Computed values

[r²SCAN+rVV10] RbCu2TaSe4 (Ama2): field gradient Vzz (Rb) = -1.29 ×10²¹ V/m², field gradient's asymmetry (Rb) = 0.22, quadrupole coupling size (Rb) = 4.17 MHz, highest NQR line (Rb) = 2.10 MHz, field gradient Vzz (Ta) = -6.17 ×10²¹ V/m², field gradient's asymmetry (Ta) = 0.14
[r2SCAN] MgAg9Zn2 (P4/mmm): field gradient Vzz (Mg) = 0.14 ×10²¹ V/m², field gradient's asymmetry (Mg) = 0.00, quadrupole coupling size (Mg) = 0.662 MHz, highest NQR line (Mg) = 0.198 MHz, field gradient Vzz (Zn) = -0.14 ×10²¹ V/m², field gradient's asymmetry (Zn) = 0.00
[r²SCAN+rVV10] CsRaP (Pnma): field gradient Vzz (P) = 0.60 ×10²¹ V/m², field gradient's asymmetry (P) = 0.10
[r²SCAN+rVV10] Tl₂NbO₃F (I4mm): field gradient Vzz (Nb) = 4.90 ×10²¹ V/m², field gradient's asymmetry (Nb) = 0.00, quadrupole coupling size (Nb) = 37.9 MHz, highest NQR line (Nb) = 6.32 MHz, field gradient Vzz (F) = 3.15 ×10²¹ V/m², field gradient's asymmetry (F) = 0.00
[r²SCAN+rVV10] NpSbTe (P4/nmm): field gradient Vzz (Sb) = -43.0 ×10²¹ V/m², field gradient's asymmetry (Sb) = 0.02, quadrupole coupling size (Sb) = 565 MHz, highest NQR line (Sb) = 170 MHz, field gradient Vzz (Te) = -3.35 ×10²¹ V/m², field gradient's asymmetry (Te) = 0.20
[r2SCAN] intermetallic Ba₂MgAg₇ (P4̄m2): field gradient Vzz (Ba) = 1.83 ×10²¹ V/m², field gradient's asymmetry (Ba) = 0.52, quadrupole coupling size (Ba) = 10.4 MHz, highest NQR line (Ba) = 5.44 MHz, field gradient Vzz (Mg) = 0.32 ×10²¹ V/m², field gradient's asymmetry (Mg) = 0.00
[r2SCAN] intermetallic Y₂PdGa₁₂ (P4/nbm): field gradient Vzz (Y) = 0.73 ×10²¹ V/m², field gradient's asymmetry (Y) = 0.63, field gradient Vzz (Pd) = 1.85 ×10²¹ V/m², field gradient's asymmetry (Pd) = 0.00, quadrupole coupling size (Pd) = 29.5 MHz, highest NQR line (Pd) = 8.85 MHz
[r2SCAN] LiAc4AgO8 (Cmmm): field gradient Vzz (Li) = 0.37 ×10²¹ V/m², field gradient's asymmetry (Li) = 0.00, quadrupole coupling size (Li) = 0.360 MHz, highest NQR line (Li) = 0.180 MHz, field gradient Vzz (Ag) = 3.03 ×10²¹ V/m², field gradient's asymmetry (Ag) = 0.01